Crystal; Space group; Theory; Result
In2Ta3Cl9; C2/m, No. 12; r2SCAN+rVV10; "elastic constant (C11) 29.6 GPa; elastic constant (C12) 23.1 GPa; elastic constant (C13) 9.6 GPa; elastic constant (C22) 28.8 GPa; elastic constant (C23) 12.2 GPa; elastic constant (C33) 40.3 GPa"
Ba2AgAu4In3; P-4m2, No. 115; DFT (r2SCAN); "interband ε2 (3 eV) 4.5; interband ε2 (5 eV) 5.9"
C22H30O4S2Si2; P-1, No. 2; r2SCAN+rVV10; mean electron mass 10.00 m_e
Ca3(BH4)3(BO3); Cmc21; DFT (r2SCAN); r2SCAN gap without the coupling 5.22 eV
TlPbFeF6; P3, No. 143; r2SCAN+U; distance to the next valence band of its spin 0.07 eV
SrPbCu2P2; P-3m1, No. 164; DFT (LDA); density of states within about 0.2 eV of the Fermi level 0.282 states/eV per atom
Cu2GeO3; Cc, No. 9; DFT (r2SCAN); "elastic constant (C11) 80.7 GPa; elastic constant (C12) 61.1 GPa; elastic constant (C13) 72.7 GPa; elastic constant (C22) 95.8 GPa; elastic constant (C23) 91.2 GPa; elastic constant (C33) 174 GPa"
Ba2AgZn3; Cm, No. 8; DFT (r2SCAN); "permittivity at 633 nm (ε1) -2.7; permittivity at 633 nm (ε2) 18"